DFT results

With PW91, we obtain for cubic perovskite calcium hafnate a unit cell volume of 68.87 Å³ and a number of atoms in the cell of 5.
With DFT-r2SCAN, we obtain for orthorhombic NaTaSe₃ (Cmc2₁) a cell volume of 550.4 Å³, a number of formula units Z of 4 and a volume per atom of 27.52 Å³.
With DFT-r2SCAN, we obtain for cubic Na (sodium) (Fm-3m) a cell volume V of 150.9 Å³ and a number of atoms in the cell of 4.
Calculations on hexagonal NaAl₁₁O₁₇ (sodium beta-alumina) (P6₃/mmc) with SCAN yield a unit cell volume (Z = 2) of 608.4 Å³.
With DFT-r2SCAN, we obtain for orthorhombic AuZn₂ (Immm) a conventional cell volume of 91.81 Å³ and a number of atoms in the cell of 6.
Calculations on monoclinic Ag₄C₄N₄Te₃S (Pm) with DFT-r2SCAN yield a unit cell volume of 393.0 Å³ and a number of formula units Z of 1.
Calculations on monoclinic Sr₂N₂H (C2/c) with DFT-HSE06 yield a unit cell volume (20 atoms) of 357.9 Å³.
With DFT-r2SCAN, we obtain for orthorhombic Ti₅WGe₂Si₂ (Cmmm) a unit cell volume of 305.7 Å³ and a number of formula units Z of 2.
With DFT-r2SCAN, we obtain for orthorhombic HfTiGe₂O₈ (Immm) a cell volume V of 250.3 Å³ and a number of formula units Z of 2.
With DFT-r2SCAN, we obtain for orthorhombic Hf₂Mn₄Si₅ (Ibam) a cell volume (Z = 4) of 611.6 Å³ and a volume per atom of 13.90 Å³.
With r2SCAN+rVV10, we obtain for Y4FeAs4O (Cm) a cell volume of 5100 Å³ and a number of formula units Z of 24.
With DFT-r2SCAN, we obtain for RbMnPaN3 (P21/m) a unit-cell volume of 234.0 Å³ and a number of atoms in the cell of 12.
Calculations on tetragonal HgZnPo₂ (I-42d) with r2SCAN+rVV10 yield a cell volume of 549.0 Å³ and a number of formula units Z of 4.
Calculations on orthorhombic ZrTiSi₄ (Amm2) with revPBE yield a cell volume of 190.2 Å³ and a number of formula units Z of 2.
With PET-OMAD-S+D3(BJ) (machine-learned potential), we obtain for Sn2SiS2Se4 (P3m1) a volume of the conventional unit cell (9 atoms) of 191.8 Å³ and a volume per atom of 21.31 Å³.
Calculations on monoclinic ZrSe₃ (zirconium triselenide) (P2₁/m) with rev-vdW-DF2 yield a unit cell volume of 190.8 Å³ and a number of atoms in the cell of 8.
With r2SCAN+rVV10, we obtain for tetragonal InSn₃Te₄ (P4/mmm) a volume of the unit cell (8 atoms) of 249.8 Å³.
With DFT-r2SCAN, we obtain for Cu16Zn7FeSn8Se24S8 (P1) a cell volume of 1422 Å³ and a number of atoms in the cell of 64.
Calculations on triclinic CuTi₃Sn₂(PO₄)₆ (P1) with r2SCAN+U yield a unit-cell volume of 467.3 Å³ and a number of atoms in the cell of 36.
With MACE-MPA-0 (machine-learned potential), we obtain for tetragonal Cd₂SeTe (P-4m2) a unit cell volume of 133.4 Å³ and a number of formula units Z of 1.
Calculations on rhombohedral ZnSnF₆ (zinc hexafluorostannate) (R-3) with WC yield a unit-cell volume (hexagonal axes, Z = 3) of 314.9 Å³.
Calculations on orthorhombic CsGaOSe (Pmm2) with DFT-PBEsol yield a unit cell volume (4 atoms) of 99.86 Å³.
Calculations on Cs2NaLaI6 (Fm-3m) with DFT-r2SCAN yield a unit cell volume of 1960 Å³, a number of atoms in the cell of 40 and a volume per atom of 49.01 Å³.
With GAM, we obtain for cubic LiPtIn₂ (Fm-3m) a cell volume V of 296.9 Å³ and a number of formula units Z of 4.
Calculations on rhombohedral CaLaBiHfO₆ (R3) with DFT-r2SCAN yield a unit cell volume (hexagonal axes) of 446.1 Å³ and a number of atoms in the cell of 30.
Calculations on rhombohedral Na₉CoSi₆O₁₈ (R-3) with r2SCAN+rVV10 yield a volume of the conventional unit cell (hexagonal axes, 102 atoms) of 1138 Å³.
With DFT-r2SCAN, we obtain for tetragonal LaCoSi (I4₁md) a unit cell volume (Z = 4) of 241.4 Å³.
With DFT (LDA), we obtain for triclinic In₄GaAlP₂As₄ (P1) a conventional cell volume of 296.7 Å³ and a number of formula units Z of 1.
Calculations on monoclinic Ra₂BaCoO₄(O₂) (C2/c) with r2SCAN+U yield a unit cell volume (Z = 4) of 728.8 Å³.
With revTPSS, we obtain for Ti2CS (P63/mmc) a unit cell volume (Z = 2) of 98.72 Å³ and a volume per atom of 12.34 Å³.
Calculations on FeCo4Si (C2/m) with DFT-PBEsol yield a unit cell volume of 126.7 Å³, a number of formula units Z of 2 and a volume per atom of 10.56 Å³.
With MACE-MPA-0 (machine-learned potential), we obtain for cubic YReNi₄ (F-43m) a cell volume (24 atoms) of 332.5 Å³.